Calculated properties

We ran r2SCAN on ThNb3O9 (No. 11) and found that its energy above the convex hull is 32 meV per atom, its cohesive energy of the solid is 7.05 eV per atom, its electronic density of states at the Fermi level N(EF) is 0.10 per eV per atom, its unrenormalised electronic heat capacity coefficient is 3.1 mJ/(mol K²), its theoretical density is 6.39 g/cm³ and its formation energy with SOC is -3.144 eV per atom. We ran PBEsol+DMFT on CsCl-type TiAu (at 7.5 GPa) and found that its electronic specific heat coefficient Cel/T is 12.460 mJ/(mol K²).